orthorhombic BaTb2Te4 (barium terbium telluride) (Pnma) by r²SCAN+rVV10 -> conventional cell volume (28 atoms) 992.3 Å³, volume per atom 35.44 Å³
cubic RuNi3 intermetallic (Pm-3m) by DFT-LDA -> unit cell volume (Z = 1) 43.28 Å³
monoclinic Mg5ZnO6 (magnesium zinc oxide) (C2/m) by GGA-PBE -> unit cell volume 232.3 Å³, number of formula units Z 2
CaAl4S7 (Pmn21) by r2SCAN meta-GGA -> cell volume (24 atoms) 574.3 Å³